Formula, Space group, Case, Theory, Remark, Result, experiment
Sc4Ir7Ga6, Im-3m, -, DFT (r2SCAN), -, Sc 3d contribution to N(EF) in states per eV per Sc atom 0.32; Ir 5d contribution to N(EF) in states per eV per Ir atom 0.30; Ga 4s contribution to N(EF) in states per eV per Ga atom 0.032; Ga 4p contribution to N(EF) in states per eV per Ga atom 0.33, -
rubidium arsenate(010), #62, "terminated by Rb over O, from the bulk band edges", DFT (r2SCAN), -, surface ionisation energy 4.26 eV, -
Cs₄V₂O₃(SO₄)₄, #2, -, DFT (r2SCAN), -, mean Bader atomic volume of cesium 37.1 Å^3; mean Bader atomic volume of vanadium 6.8 Å^3; mean Bader atomic volume of sulfur 3.7 Å^3; mean Bader atomic volume of oxygen 17.5 Å^3, -
zinc tin phosphide, #115, -, r²SCAN+SOC, "The undoped crystal's own electrons and holes change the coefficient by 10 μV/K or more up to 10¹⁸ per cm³ at 900 K, and the second set's often at heavier doping and lower temperature too. Those values hang on the gap, and on giving electrons and holes the same relaxation time. r2SCAN usually makes a gap too narrow. HSE06 gives these bands a gap of 1.27 eV", 600 K thermoelectric power (TEP) without doping -298 μV/K; 900 K thermoelectric power (TEP) without doping -186 μV/K, -
HgMoO4, C2/c, -, DFT (r2SCAN), -, bulk modulus B 72 GPa, -
Ca3Pm2UAs6, C2/m, -, hybrid DFT (HSE06), 4f levels left out, calculated band-gap energy 1.13 eV, -
M'-type lutetium tantalate, -, lutetium on the tantalum site (Lu_Ta), r²SCAN with HSE06 band edges, further charges may be stable, FWHM at 300 K of the luminescence from electron capture by a centre of charge -1 0.60 eV, -
SiTe, Cmc21, -, r²SCAN+D3(BJ), -, calculated width of the largest electronic gap close to EF 0.679 eV; calculated E_LUMO − E_HOMO 0.679 eV, "SiTe (amorphous): optical gap 1.24 eV (mobility edge to mobility edge transition, pump-probe reflectivity)"